| Compound | Space group | Functional | Remark | r²SCAN co-adsorption energy of adjacent NH3 fragments [eV] |
|---|---|---|---|---|
| TiSc4N5(001) slab | I4/mmm | DFT (r2SCAN) | on the first side of (001), N next to Sc, H to N | -0.17 |